First-principles data

We ran GGA-PBEsol on lime (CaO) (+3% uniaxial strain along [001]) and found that its lowest q = 0 optical phonon frequency ν_opt (minus sign if imaginary) is 196.6 cm^-1.
We ran GGA-PBEsol on shandite-type Ni₃Pb₂Se₂ (No. 166) and found that its lowest q = 0 optical phonon frequency ν_opt (minus sign if imaginary) is 61.84 cm^-1.
When spinel Al₂Se₄Zn is calculated with GGA-PBEsol, the lowest q = 0 optical phonon frequency ν_opt (minus sign if imaginary) is 86.01 cm^-1, the direction-averaged lattice contribution to the thermal conductivity at 300 K is 9.000 W m-1 K-1 and the average lattice thermal conductivity of the isotopically pure crystal at 300 K is 9.221 W m-1 K-1.
We ran DFT-LDA on CdSeSnTe (No. 156) and found that its lowest q = 0 optical phonon frequency ν_opt (minus sign if imaginary) is 46.74 cm^-1.
When AlAsNP (No. 25) is calculated with GGA-PBEsol, the lowest q = 0 optical phonon frequency ν_opt (minus sign if imaginary) is -225.0 cm^-1.
We ran GGA-PBEsol on CuNaS (No. 129) (+1% biaxial strain in the (001) plane) and found that its lowest q = 0 optical phonon frequency ν_opt (minus sign if imaginary) is 84.45 cm^-1.
We ran GGA-PBE on cubic BaO₃Sn (No. 221) and found that its lowest q = 0 optical phonon frequency ν_opt (minus sign if imaginary) is 113.8 cm^-1.
We ran GGA-PBEsol on C₂HfNb (No. 123) and found that its lowest q = 0 optical phonon frequency ν_opt (minus sign if imaginary) is 193.1 cm^-1, its basal-plane ρe-ph at 300 K is 21.63 micro-ohm cm, its phonon contribution to the c-axis resistivity at 300 K is 14.68 micro-ohm cm, its electron-phonon interaction constant lambda is 0.613 and its conduction-electron mean free path at 300 K is 5.902 nm.